{"compound": "F7 H1 K3 Nb1 O1", "space_group": "C2/c", "method": "r²SCAN shifted to the HSE06 gap", "direct absorption onset at α = 1 μm⁻¹ [eV]": 6.58, "calculated offset of the absorption onset above the band gap [eV]": 0.27, "direct absorption onset at α = 10 μm⁻¹ [eV]": 7.47, "optical absorption coefficient for vertical transitions at a wavelength of 589 nm [per μm]": 0.00, "η_max of an ideal 0.5 μm thick solar cell (direct transitions only) [%]": 0.0}
{"compound": "Ir2Si", "space_group": "Fm-3m", "system": "(110) surface, 11.9 Å film", "method": "HSE06 hybrid DFT", "remark": "doubtful", "DOS within ~0.2 eV of E_F [states/eV per atom]": 0.446}
{"compound": "Ba1 Na2 S2", "space_group": "P-3m1", "method": "HSE06 hybrid DFT", "calculated smallest direct gap [eV]": 4.00, "mass density [g/cm³]": 3.04, "decomposition energy ΔE_d (compound minus competing phases) [meV/atom]": 5}
{"compound": "CsCl-type MgO", "method": "evGW0@PBEsol", "calculated minimum direct band gap [eV]": 6.174, "experiment": "MgO (Fm-3m): band gap 7.8 eV (direct)"}
{"compound": "C₁₀H₁₀O₄", "space_group": "P2₁/c", "method": "r²SCAN+rVV10", "ΔE_f [eV/atom]": -0.35}
{"compound": "Nb5Ge3", "space_group": "I4/mcm", "method": "r2SCAN meta-GGA", "mass density [g/cm³]": 8.43, "decomposition energy ΔE_d (compound minus competing phases) [meV/atom]": -39, "cohesive energy [eV/atom]": 6.01, "density of states at the Fermi level [per eV per atom]": 0.41, "experiment": "density 8.55 g/cm³ (W5Si3 type, X-ray density)"}
{"compound": "C2 N2 O1 Y6", "space_group": "C2/m", "method": "r2SCAN meta-GGA", "bare Drude plasma energy [eV]": 1.64, "minimum unscreened plasma energy over polarizations [eV]": 1.43, "lowest plasmon energy [eV]": 13.39, "α_s (opaque sample) [%]": 68, "light transmittance τ_v of a 10 nm layer [%]": 52, "hyperbolic spectral bandwidth Δ(ħω) [eV]": 0.00}
{"compound": "La1 Mg2 Mn1 N4", "space_group": "Pmn2₁", "method": "r2SCAN meta-GGA", "phonon cut-off frequency ν_max [cm^-1]": 788, "highest Γ-point LO phonon wavenumber [cm^-1]": 786, "centroid of the phonon DOS [cm^-1]": 374, "Debye temperature from the mean phonon frequency [K]": 718, "maximum phonon gap [cm^-1]": 34, "vibrational energy at 0 K [meV/atom]": 69.6}